Calculated properties

1. PdAu2Ga3 [Pmc2_1]: r²SCAN ΔE_hull 30 meV per atom, atomisation energy per atom 3.58 eV atom⁻¹, density of states at the Fermi energy 0.21 per eV per atom, γ_band 3.00 mJ/(mol K²), ρ 11.72 g/cm^3, formation energy E_f calculated with spin–orbit coupling (SOC) -0.344 eV atom⁻¹
2. La2TiAu4O2 [I4/mmm]: PET-OMat, harmonic, on a structure that the potential relaxed and DFT didn't first phononic band gap edge ratio from a machine-learned interatomic potential (upper/lower, 1 when there is no gap) 1.09, zero-point vibrational energy (ZPVE) from a machine-learning interatomic potential 27.8 meV per atom, harmonic lattice entropy at 298 K from ML force field phonons 362.7 J/(mol K)
3. YTaC2 [R-3m]: r²SCAN ΔE_hull 0.0 meV per atom, atomisation energy per atom 7.46 eV atom⁻¹, density of states at the Fermi energy 0.14 per eV per atom, γ_band 1.32 mJ/(mol K²), ρ 9.27 g/cm^3, formation energy E_f calculated with spin–orbit coupling (SOC) -0.629 eV atom⁻¹
4. SrCaMgAsP [Cmc21]: r²SCAN+rVV10 heat capacity C_v at 50 K 32.0 J/(mol K), heat capacity C_v at 100 K 74.0 J/(mol K), heat capacity C_v at 200 K 106.5 J/(mol K), heat capacity C_v at 298 K 116.0 J/(mol K), heat capacity C_v at 600 K 122.5 J/(mol K), heat capacity C_v at 1000 K 124.0 J/(mol K)
5. spinel Y2CdSe4 [Fd-3m]: r²SCAN+rVV10 heat capacity C_v at 50 K 67.9 J/(mol K), heat capacity C_v at 100 K 127.4 J/(mol K), heat capacity C_v at 200 K 160.3 J/(mol K), heat capacity C_v at 298 K 168.0 J/(mol K), heat capacity C_v at 600 K 172.9 J/(mol K), heat capacity C_v at 1000 K 174.3 J/(mol K)
6. Mg3Hf2Zr2 [Cmmm]: r²SCAN ΔE_hull 72 meV per atom, atomisation energy per atom 4.12 eV atom⁻¹, density of states at the Fermi energy 0.40 per eV per atom, γ_band 6.58 mJ/(mol K²), ρ 6.29 g/cm^3, formation energy E_f calculated with spin–orbit coupling (SOC) 0.055 eV atom⁻¹
7. Ru2Co11NiZn2 [I4/mmm], -2% biaxial strain in the (001) plane: PBEsol+DMFT electronic specific heat coefficient C_el/T 119.73 mJ/(mol K²)
8. corundum vanadium(III) oxide (V2O3) [R-3c]: PBEsol+DMFT electronic specific heat coefficient C_el/T 45.685 mJ/(mol K²)
9. ScTiNi [P-62m]: PBEsol+DMFT electronic specific heat coefficient C_el/T 4.824 mJ/(mol K²)
10. Nb4Mn3Fe [Pmmm]: PBEsol+DMFT electronic specific heat coefficient C_el/T 21.312 mJ/(mol K²)
11. NiAl4 [R-3m]: PBEsol+DMFT electronic specific heat coefficient C_el/T 5.510 mJ/(mol K²)
12. melilite-type Eu2MnSi2O7: r²SCAN+U heat capacity C_v at 50 K 55 J/(mol K), heat capacity C_v at 100 K 110 J/(mol K), heat capacity C_v at 200 K 176 J/(mol K), heat capacity C_v at 298 K 216 J/(mol K), heat capacity C_v at 600 K 269 J/(mol K), heat capacity C_v at 1000 K 287 J/(mol K)
13. SrNb2O4 [Pbcm]: r²SCAN, quasi-harmonic to first order, at constant pressure, with the electrons' part, if any C_P (r²SCAN, T = 300 K) 134.4 J/(mol K)
14. PuNi2GeH [Cmcm]: r²SCAN ΔE_hull 11 meV per atom, atomisation energy per atom 4.24 eV atom⁻¹, density of states at the Fermi energy 0.56 per eV per atom, γ_band 6.55 mJ/(mol K²), ρ 10.79 g/cm^3, formation energy E_f calculated with spin–orbit coupling (SOC) -0.487 eV atom⁻¹
15. TlCu(SO4)(OH) [P2_1/m]: r²SCAN+rVV10 phonon entropy S_ph(50 K) 36.9 J/(mol K), phonon entropy S_ph(100 K) 81.0 J/(mol K), phonon entropy S_ph(200 K) 150.3 J/(mol K), phonon entropy S_ph(298 K) 203.4 J/(mol K), phonon entropy S_ph(600 K) 323.1 J/(mol K), phonon entropy S_ph(1000 K) 424.8 J/(mol K)
16. TiAlN2 [P3m1]: PBEsol+DMFT electronic specific heat coefficient C_el/T 9.124 mJ/(mol K²)
17. Ni5Rh5Ir2 [C2/m]: r²SCAN ΔE_hull 47 meV per atom, atomisation energy per atom 5.36 eV atom⁻¹, density of states at the Fermi energy 1.31 per eV per atom, γ_band 37.0 mJ/(mol K²), ρ 13.07 g/cm^3, formation energy E_f calculated with spin–orbit coupling (SOC) 0.026 eV atom⁻¹
18. HfPtZn2 [Cmcm]: r²SCAN ΔE_hull 106 meV per atom, atomisation energy per atom 4.33 eV atom⁻¹, density of states at the Fermi energy 0.52 per eV per atom, γ_band 4.92 mJ/(mol K²), ρ 12.82 g/cm^3, formation energy E_f calculated with spin–orbit coupling (SOC) -0.585 eV atom⁻¹
19. SiBPOx glass (Si:B:P = 67:28:5): r²SCAN+rVV10 (remark: a learned potential made the glass) vibrational entropy S_vib at room temperature 1.67 k_B per atom, E_ZPE 111 meV per atom
20. CuClI [P-1], P-1 order with 62% unlike pairs: PBEsol+DMFT electronic specific heat coefficient C_el/T 2.298 mJ/(mol K²)
21. FeNi2Au [I4/mmm]: r²SCAN ΔE_hull 94 meV per atom, atomisation energy per atom 4.35 eV atom⁻¹, density of states at the Fermi energy 0.51 per eV per atom, γ_band 4.76 mJ/(mol K²), ρ 12.15 g/cm^3, formation energy E_f calculated with spin–orbit coupling (SOC) -0.016 eV atom⁻¹
22. Ta5Nb6Rh [Cmmm]: r²SCAN ΔE_hull 45 meV per atom, atomisation energy per atom 7.08 eV atom⁻¹, density of states at the Fermi energy 1.01 per eV per atom, γ_band 28.6 mJ/(mol K²), ρ 12.31 g/cm^3, formation energy E_f calculated with spin–orbit coupling (SOC) -0.098 eV atom⁻¹
23. Mg3NbIr4 [P4/mmm]: PBEsol+DMFT electronic specific heat coefficient C_el/T 4.136 mJ/(mol K²)
24. Heusler TiCo2Al(110) surface [Fm-3m], 6.1 Å film: PBEsol+DMFT electronic specific heat coefficient C_el/T 10.712 mJ/(mol K²)